chalcopyrite ZnSiAs<sub>2</sub> by DFT (r2SCAN) (remark: signs depend on the cell's orientation) -> ions' part of the Pockels coefficient (r63) 0.38 pm/V, ions' part of the Pockels coefficient (r41) 0.44 pm/V
junction between Ga<sub>0.375</sub>Al<sub>0.625</sub>As and Ga<sub>0.375</sub>In<sub>0.625</sub>P, pseudomorphic on GaAs(001) by HSE06 with spin–orbit coupling -> electron barrier from the first layer into the second -0.307 eV, hole barrier from the first layer into the second 0.097 eV, theoretical first layer's gap 1.955 eV, theoretical second layer's gap 1.745 eV
triclinic CaV<sub>4</sub>O<sub>4</sub>(PO<sub>4</sub>)<sub>4</sub> (P-1) by r²SCAN+U -> mean Bader charge (Ca) 1.65 e, mean Bader charge (V) 2.37 e, mean Bader charge (P) 3.90 e, mean Bader charge (O) -1.34 e
hexagonal Zr<sub>5</sub>In<sub>3</sub>S (P6<sub>3</sub>/mcm) by DFT (r2SCAN) -> permittivity at 633 nm (ε1) 1.6, permittivity at 633 nm (ε2) 19
orthorhombic PtGeSe (Pca2<sub>1</sub>), Pt monovacancy (VPt) by r²SCAN with HSE06 band edges (remark: further charges may be stable) -> transition level above valence band (+2/0) 0.39 eV, transition level below conduction band (+2/0) 0.46 eV
orthorhombic Ca<sub>3</sub>AlAs<sub>3</sub> (Pnma) by DFT (r2SCAN) -> distance to the next valence band 0.00 eV
monoclinic AgAu<sub>8</sub>Ga<sub>2</sub> (C2/m) by DFT (r2SCAN) -> electrons per atom (filled shells, Ag 4d) 9.9, band centre from the Fermi level (filled shells, Ag 4d) -4.51 eV, electrons per atom (filled shells, Au 5d) 9.7, band centre from the Fermi level (filled shells, Au 5d) -4.71 eV, electrons per atom (filled shells, Ga 4s) 1.4, band centre from the Fermi level (filled shells, Ga 4s) -6.86 eV
triclinic Li<sub>6</sub>Zr<sub>6</sub>HCl<sub>18</sub> (P1), neutral Li monovacancy (VLi), 1a position, fractional coordinates 0.88, 0.07, 0.63, lithium-rich environment by DFT (r2SCAN) -> unrelaxed formation energy 2.45 eV, change of net moment 1 μB
layered hexagonal MgMoN<sub>2</sub>, uniaxial strain ε = -1% along [0001] by TM -> energy relative to the unstrained cell 1.635 meV/atom, uniaxial stress, positive in tension -5.166 GPa
Ti3Nb2MoB4 (Amm2), (011) surface by the study of adsorption in HSE06 (starting from r²SCAN's structures) -> adsorption energy of CO by HSE06 -3.372 eV
tetragonal CaAu<sub>3</sub>Si(2 0 1) surface (P4/nmm) by DFT (r2SCAN) -> work function 4.1 eV
tetragonal BaNi<sub>2</sub>SbAs (P4/nmm) by DFT (r2SCAN) -> quadrupole coupling size (Sb) 103 MHz, highest NQR line (Sb) 31.0 MHz, field gradient Vzz (As) -13.8 ×10²¹ V/m², field gradient's asymmetry (As) 0.00, quadrupole coupling size (As) 104 MHz, highest NQR line (As) 52.0 MHz
SiO<sub>2</sub>(001) [P4<sub>1</sub>2<sub>1</sub>2] on polar orthorhombic ZrO<sub>2</sub>(100) by r²SCAN+rVV10 with HSE06 band edges -> valence offset (film less substrate) -0.96 eV, conduction offset (film less substrate) 1.10 eV
cubic GaAs, Ba-on-Ga substitution (BaGa), in the growth regime where the defect forms most readily by r²SCAN with HSE06 band edges -> formation energy with Fermi level in mid gap 3.52 eV
orthorhombic ZnSn<sub>2</sub>O<sub>5</sub> (Cmcm), H interstitial defect (H<sub>i</sub>) by hybrid DFT (HSE06) -> transition level above valence band (+1/0) 2.72 eV, transition level below conduction band (+1/0) 0.02 eV
cubic Y<sub>3</sub>Al (Pm-3m) by DFT (r2SCAN) -> permittivity at 633 nm (ε1) -10, permittivity at 633 nm (ε2) 15
tetragonal Zn<sub>2</sub>OS (I-42d), electron transport by r²SCAN with spin–orbit coupling -> Seebeck coefficient at 600 K (doping 1e+18 per cm³) -371 μV/K, Seebeck coefficient at 600 K (doping 1e+19 per cm³) -185 μV/K, Seebeck coefficient at 600 K (doping 1e+20 per cm³) -59 μV/K
tetragonal YCuOSe (P4/nmm), Ni-on-Cu substitution (NiCu), 1/8 substitution by DFT (r2SCAN) -> lattice constant a 3.869 Å, lattice constant c 8.719 Å, mean distance from the doped site to its 8 nearest neighbours 2.605 Å, change in volume per atom -0.341 %
RbNdTe2 (R-3m, #166) by r²SCAN with spin–orbit coupling -> undoped Seebeck coefficient with scattering by density of states (900 K) 355 μV/K
tetragonal CaRhPt<sub>2</sub>B (P4/mmm) by DFT (r2SCAN) -> states at the Fermi level 0.095 per eV per atom
zinc-blende Si<sub>0.5</sub>Ge<sub>0.5</sub>, O–B complex (O<sub>i</sub>–B<sub>Si</sub>), ordered alloy by hybrid DFT (HSE06) (remark: B_Si(-1) can rearrange into a lower defect) -> binding energy (positive if they attract) (Fermi level at the valence band's top) 0.22 eV, binding energy (positive if they attract) (Fermi level at mid-gap) 0.22 eV, binding energy (positive if they attract) (Fermi level at the conduction band's bottom) 0.22 eV, binding energy (positive if they attract) (between neutral defects) 0.22 eV
triclinic Pd<sub>3</sub>PtIn (P-1) by DFT (r2SCAN) -> electrons per atom (filled shells, Pd 4d) 9.3, band centre from the Fermi level (filled shells, Pd 4d) -2.58 eV, electrons per atom (filled shells, Pt 5d) 9.1, band centre from the Fermi level (filled shells, Pt 5d) -2.93 eV, electrons per atom (filled shells, In 5s) 1.1, band centre from the Fermi level (filled shells, In 5s) -6.53 eV
trigonal Li<sub>2</sub>GeF<sub>6</sub> (P-31m) by DFT-PBEsol (remark: without LO-TO splitting) -> highest zone-center phonon frequency 591 cm-1
monoclinic Ca<sub>3</sub>Al<sub>2</sub>N<sub>4</sub> (C2/c), Mg-on-Al substitution (MgAl) by r²SCAN with HSE06 band edges (remark: further charges may be stable) -> transition level above valence band (0/-1) 0.75 eV, transition level below conduction band (0/-1) 3.00 eV
rhombohedral La<sub>2</sub>Se<sub>3</sub> (R-3c) by r²SCAN+rVV10 -> electrons per atom (filled shells, La 5d) 1.7, electrons per atom (filled shells, La 4f) 0.2, band centre from the valence band top (filled shells, La 4f) -0.69 eV, electrons per atom (filled shells, Se 4p) 4.7, band centre from the valence band top (filled shells, Se 4p) -1.17 eV
CuAu2ZnAl (P21/m) by DFT (r2SCAN) -> field gradient Vzz (Cu) -0.42 ×10²¹ V/m², field gradient's asymmetry (Cu) 0.41, quadrupole coupling size (Cu) 2.22 MHz, highest NQR line (Cu) 1.14 MHz, field gradient Vzz (Zn) 4.46 ×10²¹ V/m², field gradient's asymmetry (Zn) 0.26
hexagonal WCrIr<sub>6</sub> (P-6m2) by DFT (r2SCAN) -> permittivity at 633 nm (ε1) 14, permittivity at 633 nm (ε2) 35
rhombohedral CoNi<sub>2</sub>IrAl<sub>4</sub> (R-3m) by DFT (r2SCAN) -> field gradient Vzz (Co) -0.32 ×10²¹ V/m², field gradient's asymmetry (Co) 0.00, quadrupole coupling size (Co) 3.21 MHz, highest NQR line (Co) 0.687 MHz, field gradient Vzz (Ni) -0.31 ×10²¹ V/m², field gradient's asymmetry (Ni) 0.00
rhombohedral HfTi<sub>2</sub>Nb<sub>6</sub>Mo (R-3m) by DFT (r2SCAN) -> density 8.64 g/cm³, energy above competing phases 86 meV/atom, cohesive energy 5.93 eV/atom, states at Fermi level 1.47 per eV per atom
6H-SiC(000-1) contacted by PtZn by r²SCAN with HSE06 band edges (remark: this method failed its lab check) -> electron barrier 1.20 eV, hole barrier 1.71 eV
monoclinic Fe<sub>2</sub>O(BO<sub>3</sub>) (Pc) by r²SCAN+U -> mean Bader charge (Fe) 1.73 e, mean Bader charge (B) 2.41 e, mean Bader charge (O) -1.47 e
In2Al3P4Sb (R3m) by DD-r²SCANH+SOC -> theoretical smallest direct gap 1.325 eV